First-principles data

According to DFT-r2SCAN, the (101̄1) surface of rhombohedral AuPd₃Mg₄ (#166) (terminated by half a plane of Au over Mg) has a mean in-plane tensile surface stress of 1.1 N/m.
At the r2SCAN shifted to the HSE06 gap level, hexagonal YKO₂ (#194) shows an ordinary index no at 589 nm (E ⊥ c) of 1.86 and a c-axis refractive index at 589 nm of 1.78.
At the r2SCAN+rVV10 level, the wurtzite-type GaN (112̄0)/K (110) interface shows a metal–substrate distance of 2.07 Å.
According to r2SCAN+U and HSE06, trigonal CoCaSrF₆ (#163) has a centre of the most intense infrared absorption band of 342 cm⁻¹, an integrated intensity of the strongest infrared absorption band of 1244 km/mol, a summed IR intensity ΣI_IR of 2093 km/mol and a highest polar LO phonon frequency of 486 cm⁻¹.
According to DFT-HSE06, a Pb substitutional on Hf (Pb_Hf) in amorphous HfO₂ (averaged over sites) (remark: this method missed its lab check; a learned potential made the glass; only 1 of 5 sites gave a value) has an unrelaxed charge transition level from E_VBM, 0 → +1 in the 0 geometry of -0.19 eV and a vertical CTL (0 → +1) depth from the CBM of 5.80 eV.
At the r2SCAN with HSE06's opening level, SiO₂(amorphous)/HfO₂(largely crystalline) with a layer of PaO_x (remark: a learned potential made the glass) shows a calculated band gap of the slab of 4.044 eV.
According to DFT-r2SCAN, LuYO3 (P63cm) has an average volume per atom of 14 A^3/atom.
According to MACE-MPA-0 (machine-learned potential), V3C2N (Immm) (+1.5% biaxial strain in the (001) plane, other dimensions held) (remark: without LO-TO splitting) has a highest Γ-point phonon frequency of 651 cm⁻¹.
As measured, TaSi2 (C40, P6222) has a formation enthalpy of -28 kcal/mol. According to DFT-r2SCAN, TaSi2 (Cccm) has a formation enthalpy of -0.4 eV/atom.
At the r2SCAN+rVV10 level, TlAlTe2 (I4/mcm) shows a Pugh's ratio B/G of 1.69, a P-wave velocity VP of 2.82 km s⁻¹, a shear-wave speed cs of 1.62 km s⁻¹, an average sound velocity of 1.80 km s⁻¹, a θD of 171 K and a glass limit of κ_lat of 0.34 W/(m K).
According to PET-OMAD-S (machine-learned potential), tetragonal GaZnPdPt (#99) (at the lattice parameters of PtPdAgGa) has a B0 of 122 GPa.
At the DFT-r2SCAN level, triclinic Zr₄YO₉ (#1) shows a shear elastic modulus of 77.2 GPa, a tensile modulus of 204 GPa, a Poisson's ratio of 0.32, a volumetric mass density of 5.77 g/cc, a bulk modulus B of 188 GPa and an elastic anisotropy index Aᵁ of 0.92.
At the DFT-r2SCAN level, tetragonal SnPt₆Ni (#123) shows a volumetric mass density of 18.2 g/cc.
According to DFT-r2SCAN, Ca3InGa3 (C2/m) has a 3d-projected local density of states at the Fermi level per eV per calcium atom of 0.39, a 5s-projected local density of states at the Fermi level per eV per indium atom of 0.021, a 5p-projected local density of states at the Fermi level per eV per indium atom of 0.21, a 4s-projected local density of states at the Fermi level per eV per gallium atom of 0.027 and a 4p-projected local density of states at the Fermi level per eV per gallium atom of 0.55.
According to DFT-r2SCAN, the (201̄) surface of monoclinic Ti₅NaSe₈ (#12) (terminated by half a plane of Na over Se) has a local moment on the titanium atoms nearest the surface of 0.35 μ_B.
According to DFT-r2SCAN, monoclinic Mo₄Nd₂BaO₁₆ (#15) has a shear elastic modulus of 28.5 GPa, a tensile modulus of 72.1 GPa, a Poisson's ratio of 0.27, a volumetric mass density of 5.29 g/cc, a bulk modulus B of 49.3 GPa and an elastic anisotropy index Aᵁ of 0.48.
At the DFT-r2SCAN level, monoclinic InPt₂Ge₂ (#12) shows an elastic stiffness constant C46 of -9.9 GPa.
According to DFT-r2SCAN, tetragonal RuCo₃La₂Si₄ (#115) has a formation enthalpy of -0.7 eV/atom.
At the r2SCAN+rVV10 level, amorphous Zr45Ti27Ta21Lu7 oxide (remark: a learned potential made the glass) shows a κ_min (Cahill-Pohl, 300 K) of 1.0 W/(m K), a Cahill-Pohl lower limit to the thermal conductivity at high T of 1.2 W/(m K), a longitudinal acoustic (LA) sound velocity vLA of 5.46 km s⁻¹ and a transverse sound velocity of 2.89 km s⁻¹.
At the r2SCAN+U level, Rb2UBrCl6 (P1) shows a calculated energy gap of 0.8 eV.
According to DFT-r2SCAN, monoclinic Sc₆CSe₃S₂ (#12) has an electric field gradient (EFG) Vzz at carbon nuclei of 0.07 ×10²¹ V/m², an EFG asymmetry (C) of 0.13, an electric field gradient (EFG) Vzz at sulfur nuclei of -1.38 ×10²¹ V/m², an EFG asymmetry (S) of 0.03, an unsigned quadrupole coupling constant (QCC) of S of 2.32 MHz and a position of the highest-frequency peak in the sulfur NQR spectrum of 1.16 MHz.
According to PET-MAD-S 1.6 (machine-learned potential), tetragonal AuAgRb₂H₆ (#139) has a B0 of 19 GPa.
At the r2SCAN+SOC level, electrons in NdAuGe (P63mc) (remark: The undoped crystal's own electrons and holes change the coefficient by 10 μV/K or more up to 10²¹ per cm³ at 300 K, up to 10²¹ at 600 K and up to 10²¹ at 900 K, and the second set's often at heavier doping and lower temperature too. Those values hang on the overlap, and on giving electrons and holes the same relaxation time. r2SCAN can close a real gap) shows an absolute Seebeck coefficient S(T = 300 K) at doping level N = 1e+18 cm⁻³ of -9 μV/K, an absolute Seebeck coefficient S(T = 300 K) at doping level N = 1e+19 cm⁻³ of -9 μV/K, an absolute Seebeck coefficient S(T = 300 K) at doping level N = 1e+20 cm⁻³ of -10 μV/K and an absolute Seebeck coefficient S(T = 300 K) at doping level N = 1e+21 cm⁻³ of -13 μV/K.
According to DFT-HSE06, SrLaAu2P2 (P-3m1) (-3.6% uniaxial strain along [11-20]) has a calculated energy gap of 0.0 eV.
At the DFT-r2SCAN level, monoclinic Sc₆SiP₂Te₃ (#12) shows an absorption cross section per particle volume (C_abs/V) for a small sphere immersed in water, 400 to 700 nm of 13 μm²/μm³ and an absorption cross section per particle volume (C_abs/V) for a small sphere immersed in water, 700 to 1350 nm of 6.4 μm²/μm³.
At the r2SCAN+rVV10 level, hexagonal Si₃N₄ (101̄0) on a cubic BAs (110) substrate shows an interface separation energy of 1.49 J/m2, a shortest distance across the interface of 1.42 Å and an interface dipole Δ of 0.143 eV.
According to DFT-r2SCAN, tetragonal AlMgSc₂ (#123) has an absorption cross section per particle volume (C_abs/V) for a small sphere immersed in water, 400 to 700 nm of 18 μm²/μm³ and an absorption cross section per particle volume (C_abs/V) for a small sphere immersed in water, 700 to 1350 nm of 4.2 μm²/μm³.
At the DFT-r2SCAN level, Y3AlN (Pm-3m) shows a dimensionless electron–phonon coupling (EPC) strength λ of 0.22, a Σλ_ν/λ for the three lowest phonon branches (ν = 1–3) of 18 %, a SC transition temperature (Tc) of 0.00 K, a Tc (anisotropic) of 0.00 K, an electronic specific heat coefficient γ including electron-phonon enhancement of 5.7 mJ/(K² mol of formula units) and a total DOS at the Fermi level (both spins) of 0.40 per eV per atom.
According to r2SCAN+U, monoclinic OsCuNaO₅ (#15) has an average Na Bader charge of 0.91 e, an average Cu Bader charge of 1.07 e, an average Os Bader charge of 2.87 e and an average O Bader charge of -0.97 e.
At the DFT-HSE06 level, orthorhombic NaKRb₂O₂ (#72) shows a calculated energy gap of 3.2 eV.
At the DFT-r2SCAN level, hexagonal Cd₃Li (#194) shows a 4d-projected local density of states at the Fermi level per eV per cadmium atom of 0.004.
According to r2SCAN+SOC, double perovskite ReCoBa₂O₆ has a Co orbital moment for magnetization along [1 1̄ 1] of 0.118 μ_B, a Re orbital moment for magnetization along [1 1̄ 1] of -0.089 μ_B, a Co orbital moment for magnetization along [110] of 0.126 μ_B and a Re orbital moment for magnetization along [110] of -0.104 μ_B.